{"formula": "NiVTe4", "sg": "P2/m", "xc": "r2SCAN+rVV10", "computed monolayer band gap [eV]": 0.00}
{"formula": "Y2In3Al3", "sg": "Pmmm", "xc": "r2SCAN meta-GGA", "interband part of Im ε(ω) at a photon energy of 0.5 eV": 21, "interband part of Im ε(ω) at a photon energy of 0.75 eV": 12, "interband part of Im ε(ω) at a photon energy of 1 eV": 16, "interband part of Im ε(ω) at a photon energy of 1.25 eV": 23, "interband part of Im ε(ω) at a photon energy of 1.5 eV": 40, "interband part of Im ε(ω) at a photon energy of 2 eV": 40}